Simulation summary

tetragonal IrTi2 [I4/mmm]
functional: PBEsol with the coupling to phonons
Sommerfeld coefficient: 3.29 mJ/(mol K²)

(10-11) hexagonal Ru6NaP4 surface [P-6m2]
functional: PET-MAD (on structures that it relaxed, not DFT)
energy barrier for dissociating gaseous N2 on the surface from a machine learning force field (MLFF), with structures optimised by the same model: 0.36 eV
ΔE‡(N2* dissociation, MLIP//MLIP): 1.44 eV